Computed values

We ran MS0 on a neutral vacancy on the silicon sublattice (V_{Si}) (site 6 of 7) in ordered Sn0.1Ge0.2Si0.7 (P1) (30-atom supercell) (remark: doubtful: the run may have ended in a false, metastable or unconverged electronic or spin state) and found that its net μ_spin per cell is 0.207 Bohr magnetons and its largest on-site spin moment is 0.035 Bohr magnetons.
When cadmium-site antimony (Sb_{Cd}) (next to 1 Se and 3 Te) in Cd3ZnSeTe3 (Pmm2) (substituted fraction x = 1/12) is calculated with DFT-PBEsol (remark: doubtful: the moment doesn't fit the electron count, so bands are partly filled on this k-mesh), the net μ_spin per cell is 0.750 Bohr magnetons and the largest on-site spin moment is 0.215 Bohr magnetons.